NaCdVO4 (Cmcm) by r²SCAN => εs 14.2
Pt3Sn on Pt(111) at 150 °C by VASP (RPBE) => lowest ΔE for place exchange with the second layer 0.31 eV, T_desorption 347 K, adsorbed CO coverage 0.25 ML
LiCu2PS4 (Pmn21, no. 31) by HSE => calculated minimum direct band gap 2.85 eV
AgSn2Se2I (R3m, no. 160) by r2SCANh => volume per atom 31.1 Å³/atom
α-tantalum hemicarbide by GGA-PBEsol => wavenumber of the lowest-lying optical phonon at the Brillouin zone centre (negative if imaginary) 129.0 1/cm, ρab (phonon-limited, 300 K) 15.96 micro-ohm cm, c-axis electron-phonon resistivity at room temperature 12.96 micro-ohm cm, electron-phonon coupling parameter 0.180, mean free path of electrons at room temperature 17.78 nm [lab value: resistivity = 49 μΩ cm (293 K)]
NiCoO2 (R-3m, no. 166) by r²SCAN (remark: doubtful) => N(E) within ~0.2 eV of EF 0.201 states/eV per atom
Li6MnCl8 (Fm-3m) by GGA-PBE (remark: doubtful) => directionally averaged hole effective mass (harmonic mean) 2.198 m_0
white tin (tin), under an applied pressure of 1 GPa by GGA-PBEsol => a-axis length 5.786 Å, length of lattice vector c 3.156 Å, volumetric mass density 7.461 g/cm³, avg. NN distance rNN 2.999 Å, shortest Sn–neighbor distance in the first coordination shell 2.999 Å, longest Sn bond length in the first coordination shell 3.156 Å [lab value: Sn (tetragonal, I41/amd) at ambient pressure: a = 5.82, c = 3.18 Å (293 K); Sn (white (β), I41/amd) at ambient pressure: density = 7.28 g/cm³ (298 K)]
MgBe2Cl6 (C2/m) by r2SCAN+rVV10 (remark: without LO-TO splitting) => highest-frequency Γ mode without LO–TO splitting 625 1/cm
3R-silver indium oxide, ε_biax = +0.5% in the (0001) plane by GGA-PBE => strain energy per atom 0.315 meV/atom, mean in-plane stress (negative in compression) 0.882 GPa
potassium octafluorotantalate (K3TaF8) (P63mc, no. 186) by HSE06, of the electrons alone, at long wavelengths => birefringence δ 0.004, refractive index 1.422
α-tin monosulfide by r2SCAN+rVV10 => exfoliation energy per unit area 31.2 meV Å⁻², exfoliation energy E_exf (dispersion term omitted) 15.0 meV Å⁻²